Simulation summary

crystal; space group; system; functional; remark; result
Sr2LuBiO6; C2/m, monoclinic; neutral point defect Lu_Sr, 30-site supercell; DFT-PBEsol; doubtful: the moment doesn't fit the electron count, so bands are partly filled on this k-mesh; "theoretical maximum gap around the Fermi energy 2.347 eV; theoretical ε(lowest unoccupied) − ε(highest occupied) 0.000 eV"
BaSe2S; P-42_1m, tetragonal; -; r2SCAN+rVV10; -; cell volume per atom 27.4 A^3/atom
BaCa3Au; Pm-3m, cubic; -; DFT-r2SCAN; -; "Ba-site V_zz 0.00 ×10²¹ V/m²; Au-site V_zz 0.00 ×10²¹ V/m²"
Pm-3m RuAl(110) on Fm-3m Ag(110); -; -; r2SCAN+rVV10; -; "work of separation 2.70 J m-2; minimum atom–atom distance between film and substrate 2.67 Å; ΔΦ (film relative to the substrate) 0.629 eV"
cubic KMgF3 (100)/orthorhombic SiS2 (010) heterostructure; -; -; r2SCAN+rVV10 with HSE06 band edges; -; "band offset VBM(film) − VBM(substrate) -1.79 eV; band offset CBM(film) − CBM(substrate) 4.13 eV"
Mo2SeS3(0001) surface; P3m1, trigonal; -; r2SCAN+rVV10; -; surface energy σ 0.20 J m-2
V6FeAl; Pm-3, cubic; -; DFT-r2SCAN; metallic, and in good metals electrons carry most of the heat; "ratio of bulk to shear moduli (K/G) 1.91; longitudinal wave velocity 6.85 km/s; transverse speed of sound 3.80 km/s; average speed of sound 4.24 km/s; Debye temperature 536 K; minimum phonon thermal conductivity 1.5 W/m-K"
MgPa2O6; P-31m, trigonal; -; DFT-r2SCAN; -; cell volume per atom 14.2 A^3/atom
YCd3; Fm-3m, cubic; -; DFT-r2SCAN; -; "transition temperature T_c calculated with μ* set to 0.10 0.10 K; transition temperature T_c calculated with μ* set to 0.16 0.00 K"
Cmcm SnSe(010) on F-43m CdS(100); -; -; r2SCAN+rVV10 with HSE06 band edges; -; "band offset VBM(film) − VBM(substrate) 1.33 eV; band offset CBM(film) − CBM(substrate) -0.29 eV"
Te0.128W0.872S2; R3m, rhombohedral; randomly mixed alloy; r2SCAN+rVV10; The semilocal gap was 0.10 eV narrower at other k-points than at the end members' valleys, so the gap is too wide by about that; "mixing enthalpy ΔH_mix 79.6 meV/atom; mixing enthalpy interaction parameter 2.136 eV per shared site; mass per unit volume 7.02 g/cm3; unit-cell volume increase over the Vegard value 0.8 %"
PbInIO6; P312; -; DFT-HSE06; -; theoretical bandgap 3.06 eV
Sc5TiRu6; Cmmm; neutral Ru vacancy (next to 6 Ru, 7 Sc and 1 Ti), 36-atom cell, from the pure elements; DFT-HSE06; doubtful: it includes the strain energy of another functional's geometry; defect formation enthalpy ΔH_f 1.85 eV
Ti5Mn4Ga; P4/mmm, tetragonal; -; DFT-r2SCAN; -; DOS(E_F) 0.66 per eV per atom
BaMnSe3; C2/c; -; DFT-HSE06; -; theoretical minimum vertical gap between the valence and conduction bands 0.22 eV
BaNd2MnS5; I4/mcm; -; DFT-r2SCAN; -; "hole effective mass in the ab plane 3.4 m_e; m_h* along c 1.7 m_e"